* ZrFe₄Rh (F-43m): r²SCAN nearest neighbours (Fe–Fe) 2.43 Å, nearest neighbours (Fe–Rh) 2.86 Å, nearest neighbours (Zr–Fe) 2.86 Å
* BN (F-43m), Co on B's site: the study of a defect (r²SCAN, along one configuration coordinate) width of the defect's emission band at half its height, at 300 K 0.58 eV, defect's Huang-Rhys factor 3.4
* C₂₆H₃₉Cl₂N₂O₄Y (C2): HSE theoretical band gap 4.05 eV
* Y₄RhTe₂S (P2/m): r²SCAN+rVV10 states at the Fermi level 0.56 per eV per atom